r2SCAN meta-GGA predicts that Sc4Ir3Zn [R-3m] has a bare Drude plasma energy of 3.90 eV, a lowest principal unscreened plasma frequency of 3.77 eV, a lowest bulk plasmon energy of 13.36 eV, a plasmonic FOM (−Re ε/Im ε) at 633 nm of 0.51, a fraction of incident sunlight absorbed by an opaque specimen of 41 % and a daylight transmittance of a 10 nm film of 37 %.
GGA-PBEsol gives CdCaTe2 [#123] a C13 of 24.79 GPa, a C33 of 87.46 GPa, a C44 of 13.46 GPa, a ν (Hill average) of 0.305, a longitudinal wave velocity of the polycrystalline aggregate of 3.573 km/s and a S-wave velocity of the polycrystalline material of 1.893 km/s.
r2SCAN meta-GGA gives Li2HfTiRh2Sn2 [P-4m2] an E above hull of 0.0 meV atom⁻¹, an atomisation energy per atom of 4.69 eV/atom, a density of 8.92 g/cm³ and a formation energy E_f calculated with spin–orbit coupling (SOC) of -0.742 eV/atom.
r²SCAN+rVV10 predicts that La5NSe4 [I4/mmm] has a nitrogen electric field gradient (Vzz) of -5.04 ×10²¹ V/m², an EFG asymmetry parameter η at the N site of 0.00, a magnitude of CQ(N) of 2.49 MHz and a max. NQR freq. (N) of 1.87 MHz.
GLLB-SC gives Sn4GeS4Se6 [#8] a hole conductivity effective mass (directional harmonic mean) of 0.536 m0.
r²SCAN+rVV10 predicts that C12H11BrO2 [#4] has an E above hull of 212 meV atom⁻¹, an atomisation energy per atom of 4.97 eV/atom and a density of 1.69 g/cm³.
r²SCAN+rVV10 predicts that BaAgCdCl6 [#5] has an average net Bader charge per Ag atom of 0.87 e, an average net Bader charge per Ba atom of 1.65 e, an average net Bader charge per Cd atom of 1.23 e and an average net Bader charge per Cl atom of -0.62 e.
r²SCAN+rVV10 predicts that MgF2 (100)/WS2 (0001), lattice match 2 has a W_sep of 0.206 J/m2, a smallest cross-interface atomic separation of 2.96 angstrom and an interface dipole of 0.0687 eV.
r2SCAN meta-GGA gives MgNi4Al3 [#166] an avg. Bader vol. (Mg) of 4.8 Å3, an avg. Bader vol. (Ni) of 18.1 Å3 and an avg. Bader vol. (Al) of 6.6 Å3.
optB88-vdW gives Sc3In3HfSe8 [#166] (remark: doubtful: it includes the strain energy of another functional's geometry) a formation energy from the elements of -1.29 eV/atom.
r²SCAN+U predicts that LiCuCrF6 [#15] has a valence-band effective DOS at 300 K of 4.6e+20 per cm³, a splitting between the top valence band and the next same-spin band of 0.00 eV and an energy distance to the opposite-spin VBM of 0.94 eV.
r2SCAN meta-GGA gives Ba2CaGa3Sn4 [P-4m2] a bare plasma frequency ωpl of 3.74 eV, an rms band velocity at the Fermi level of 5.82 ×10⁵ m/s, a product of electrical resistivity ρ and carrier mean free path λ of 22.7 ×10⁻¹⁶ Ω m², a lowest plasma frequency ωp of 3.42 eV, a maximum Drude plasma frequency of 3.89 eV and an electrical resistivity times electron mean free path (ρ·λ) for transport along the best axis of 21.6 ×10⁻¹⁶ Ω m².